Computed values

monoclinic Ba2Pd2Ga3(001) surface (C2/m, No. 12), top layer Ga, then Ba by r²SCAN => outward relaxation of surface Ga atoms relative to the slab center -0.53 Å
Ti4N3 (Cmmm), (201) surface, ending in Ti4N3 over Ti4N3 by r²SCAN => outward relaxation of surface Ti atoms relative to the slab center -0.09 Å, outward relaxation of surface N atoms relative to the slab center 0.09 Å